Computed values

Sn$_2$Nb$_2$O$_5$ [P2$_1$]
functional: r²SCAN+rVV10
unit-cell volume (Z = 8): 1185 Å³
volume per atom: 16.46 Å³

NbSnS4 [C2/m]
functional: HSE06+D3(BJ)
conventional cell volume: 244.9 Å³
number of atoms in the cell: 12

TaNbMo$_2$ [P2/m]
functional: PBE
conventional cell volume: 67.41 Å³
number of formula units Z: 1
volume per atom: 16.85 Å³

PtRh$_2$Ga [Cmmm]
functional: PET-MAD-S 1.6 (machine-learned potential)
unit cell volume (8 atoms): 112.8 Å³
volume per atom: 14.09 Å³